Task: estimate the r2SCAN meta-GGA result for CuNaP (P6₃/mmc).
Answer: unit cell volume (6 atoms) 111.6 Å³

Q: What does r2SCAN meta-GGA give for Al₂MgSiN₄ (Pmn2₁)?
A: The unit cell volume (Z = 2) is 167.7 Å³.

Task: estimate the r2SCAN+U result for NiRbPO₄ (Pna2₁).
Answer: unit cell volume 414.1 Å³, number of formula units Z 4 and volume per atom 14.79 Å³

Q: What does r2SCAN meta-GGA give for Li2BeGeO4 (I-4)?
A: The unit cell volume is 148.8 Å³, the number of atoms in the cell is 16 and the volume per atom is 9.300 Å³.

Task: estimate the r2SCAN meta-GGA result for Ni₃Si₄ (C2/m).
Answer: unit cell volume 174.7 Å³ and number of formula units Z 2

Q: What does MEAM (force field) give for CuZr₃ (Pm-3m)?
A: The unit cell volume is 80.78 Å³ and the number of atoms in the cell is 4.

Q: What does r2SCAN meta-GGA give for HfIrZnAl (F-43m)?
A: The unit cell volume (16 atoms) is 250.4 Å³.

Q: What does SevenNet-0 (machine-learned potential) give for Al4AsP3 (Pm-3m)?
A: The unit cell volume (8 atoms) is 135.3 Å³.

Task: estimate the r2SCAN meta-GGA result for CrBO₄ (I-4).
Answer: unit cell volume 148.2 Å³ and number of atoms in the cell 12

Q: What does PET-MAD-S 1.6 (machine-learned potential) give for Mg2Zn2S3Te (Cm)?
A: The unit cell volume is 372.2 Å³, the number of formula units Z is 2 and the volume per atom is 23.26 Å³.

Task: estimate the r2SCAN meta-GGA result for BaLu2O4 (P2/c).
Answer: unit cell volume 244.0 Å³, number of formula units Z 2 and volume per atom 17.43 Å³

Task: estimate the PET-OMat-S+D3(BJ) (machine-learned potential) result for K2MgSnF6 (C2/m).
Answer: unit cell volume (Z = 2) 313.5 Å³

Q: What does DFT (PBEsol) give for GaAsO₄ (C222₁)?
A: The unit cell volume (24 atoms) is 361.0 Å³ and the volume per atom is 15.04 Å³.

Q: What does rVV10 give for TiSb4 (Ibam)?
A: The unit cell volume (20 atoms) is 533.2 Å³.

Task: estimate the SCAN+rVV10 result for Ir₁₀VNb (C2/m).
Answer: unit cell volume 329.6 Å³ and number of formula units Z 2

Q: What does MACE-MPA-0 (machine-learned potential) give for V₂UO₆ (C2/m)?
A: The unit cell volume is 223.7 Å³ and the number of atoms in the cell is 18.